Simulation summary

Y2Pd5Ge2 (yttrium palladium germanide) in P4/mmm; DFT-r2SCAN; stiffness matrix element C11 172 GPa; stiffness matrix element C12 99.1 GPa; stiffness matrix element C13 112 GPa; stiffness matrix element C33 193 GPa; stiffness matrix element C44 60.6 GPa; stiffness matrix element C66 53.1 GPa
NaCdVO4 (sodium cadmium vanadium oxide) in Cmcm; DFT-r2SCAN; stiffness matrix element C44 35.7 GPa; stiffness matrix element C55 30.7 GPa; stiffness matrix element C66 25.8 GPa
Na3BiMg2O6 (sodium bismuth magnesium oxide) in C2/m; DFT-r2SCAN; stiffness matrix element C44 54.6 GPa; stiffness matrix element C55 55.0 GPa; stiffness matrix element C66 80.9 GPa; stiffness matrix element C15 2.0 GPa; stiffness matrix element C25 -1.1 GPa; stiffness matrix element C35 0.9 GPa
C3H7ClFN in P21/c; r²SCAN+rVV10; stiffness matrix element C11 31.8 GPa; stiffness matrix element C12 15.3 GPa; stiffness matrix element C13 15.8 GPa; stiffness matrix element C22 15.7 GPa; stiffness matrix element C23 12.3 GPa; stiffness matrix element C33 40.5 GPa
C9H16Cl2NO8Pr in P-1; r²SCAN+rVV10; stiffness matrix element C44 8.4 GPa; stiffness matrix element C55 11.1 GPa; stiffness matrix element C66 7.0 GPa; stiffness matrix element C14 0.5 GPa; stiffness matrix element C15 -3.3 GPa; stiffness matrix element C16 1.2 GPa
La8Sb3As3 in C2; r²SCAN+rVV10; stiffness matrix element C46 -2.3 GPa
VP2O7 in P-1; r²SCAN+U; stiffness matrix element C44 37.9 GPa; stiffness matrix element C55 45.7 GPa; stiffness matrix element C66 62.2 GPa; stiffness matrix element C14 18.9 GPa; stiffness matrix element C15 5.7 GPa; stiffness matrix element C16 12.5 GPa
Pd3B (palladium boride) in Imm2; DFT-r2SCAN; stiffness matrix element C11 311 GPa; stiffness matrix element C12 144 GPa; stiffness matrix element C13 99.2 GPa; stiffness matrix element C22 253 GPa; stiffness matrix element C23 127 GPa; stiffness matrix element C33 251 GPa